DFT results

Formula  Space group  Case  Functional  Result
Li2ZnBr2I2  P1  +2% uniaxial strain along [010], other dimensions held  PBEsol+U  calculated VBM–CBM gap 3.41 eV
BaPdIn2 (112)  Cmcm  -  DFT (r2SCAN)  surface formation energy 0.67 J/m2